Task: estimate the r2SCAN result for Pd$_{2}$Pt$_{6}$Cu [P-6m2].
Answer: bare plasma frequency ω$_{pl}$ 6.95 eV, v$_{F}$,rms 5.10 ×10⁵ m/s, product of resistivity and mean free path 5.92 ×10⁻¹⁶ Ω m², lowest plasma frequency ω$_{p}$ 3.83 eV, maximum plasma frequency 8.07 eV and product of bulk resistivity and mean free path (ρ$_{0λ}$) along the optimal axis 4.40 ×10⁻¹⁶ Ω m²

Task: estimate the r2SCAN result for Ca$_{3}$Ag$_{8}$ [C2/m].
Answer: bare plasma frequency ω$_{pl}$ 5.06 eV, v$_{F}$,rms 7.90 ×10⁵ m/s, product of resistivity and mean free path 15.8 ×10⁻¹⁶ Ω m², lowest plasma frequency ω$_{p}$ 3.96 eV, maximum plasma frequency 5.54 eV and product of bulk resistivity and mean free path (ρ$_{0λ}$) along the optimal axis 13.3 ×10⁻¹⁶ Ω m²